r²SCAN+rVV10 with HSE06 band edges predicts that P63mc CdSe(11-20) on Pnma MoO3(100) has a band offset VBM(CdSe) − VBM(MoO3) of 2.73 eV and a band offset CBM(CdSe) − CBM(MoO3) of 0.98 eV.
r²SCAN+rVV10 with HSE06 band edges predicts that I-43m Li3NbO4(110) on P212121 BaSiO3(001) has a band offset VBM(Li3NbO4) − VBM(BaSiO3) of 0.0187 eV and a band offset CBM(Li3NbO4) − CBM(BaSiO3) of -0.957 eV.
r²SCAN+rVV10 with HSE06 band edges gives a Ge(110)/ZnGeAs2(110) heterostructure (remark: not checked against measurements) a band offset VBM(Ge) − VBM(ZnGeAs2) of 0.48 eV and a band offset CBM(Ge) − CBM(ZnGeAs2) of 0.13 eV.
r²SCAN+rVV10 with HSE06 band edges predicts that a PbO(100)/KAuO2(011) heterostructure has a band offset VBM(PbO) − VBM(KAuO2) of 0.76 eV and a band offset CBM(PbO) − CBM(KAuO2) of 0.76 eV.
r²SCAN+rVV10 with HSE06 band edges gives a PrOCl(001)/NaYS2(10-14) heterostructure (remark: 4f levels left out) a band offset VBM(PrOCl) − VBM(NaYS2) of -1.62 eV and a band offset CBM(PrOCl) − CBM(NaYS2) of 1.09 eV.
r²SCAN+rVV10 with HSE06 band edges gives a Bi2GeO5(100)/BiGaO3(001) heterostructure a band offset VBM(Bi2GeO5) − VBM(BiGaO3) of -1.21 eV.
r²SCAN+rVV10 with HSE06 band edges predicts that a ZnSnSb2(100)/AlGaAs2(001) [zincblende (100)] heterostructure has a band offset VBM(ZnSnSb2) − VBM(AlGaAs2) of 1.07 eV and a band offset CBM(ZnSnSb2) − CBM(AlGaAs2) of -0.31 eV.
r²SCAN+rVV10 with HSE06 band edges gives Pnma YAlO3(100) on R-3m RbSmO2(10-14), fit 2 (remark: 4f levels left out) a band offset VBM(YAlO3) − VBM(RbSmO2) of -1.22 eV and a band offset CBM(YAlO3) − CBM(RbSmO2) of 1.25 eV.
r²SCAN+rVV10 with HSE06 band edges predicts that Pmn21 Cu2MgSiSe4(010) on C2/c BiVO4(11-1) has a band offset VBM(Cu2MgSiSe4) − VBM(BiVO4) of 1.53 eV and a band offset CBM(Cu2MgSiSe4) − CBM(BiVO4) of 0.503 eV.
r²SCAN+rVV10 with HSE06 band edges gives a SnO2(101)/MoSe2(0001) heterostructure a band offset VBM(SnO2) − VBM(MoSe2) of -2.42 eV and a band offset CBM(SnO2) − CBM(MoSe2) of -0.969 eV.
r²SCAN+rVV10 with HSE06 band edges gives an InSb(111)A/Sr2NI(10-14) heterostructure a band offset VBM(InSb) − VBM(Sr2NI) of 1.39 eV and a band offset CBM(InSb) − CBM(Sr2NI) of -1.32 eV.
r²SCAN+rVV10 with HSE06 band edges predicts that an YPO4(110)/PbS(100) heterostructure has a band offset VBM(YPO4) − VBM(PbS) of -4.23 eV and a band offset CBM(YPO4) − CBM(PbS) of 3.19 eV.